DFT results

Task: estimate the r²SCAN result for Mg4Ag3Sn (space group R-3m).
Answer: ħω_p (intraband, unscreened) 6.66 eV, first (lowest) plasmon energy 10.66 eV, plasmonic figure of merit −ε′/ε″ at 633 nm 0.93, fraction of incident sunlight absorbed by an opaque specimen 23 %, visible light transmission (VLT) through a 10 nm film 17 % and width of the energy range where the principal components of Re ε differ in sign 0.00 eV

Task: estimate the r²SCAN result for HfZrP (space group Pnma, No. 62).
Answer: absorption cross section per unit volume of a small sphere in water from 400 to 700 nm 14 μm²/μm³ and absorption cross section per unit volume of a small sphere in water from 700 to 1350 nm 4.9 μm²/μm³

Q: What does r²SCAN give for Ba4PaIr3O12 (space group R-3m, No. 166)?
A: The convex hull distance ΔE_hull is 0.0 meV per atom, the cohesive energy is 5.89 eV atom⁻¹, the ρ_calc is 8.73 g/cc and the energy of formation including the spin-orbit interaction is -2.404 eV atom⁻¹.

Q: What does r2SCAN+U give for PbV2(P2O7)2 (space group P-1, No. 2)?
A: The convex hull distance ΔE_hull is 0.0 meV per atom, the ρ_calc is 4.17 g/cc and the energy of formation including the spin-orbit interaction is -2.458 eV atom⁻¹.